Computed values

Within r2SCAN+U, Sm₂MnTiO₆ (P2₁/c, #14) is found to have a m_h* (⊥ ab plane) of 1.2 m₀ and a hole eff. mass (a direction) of 24 m₀.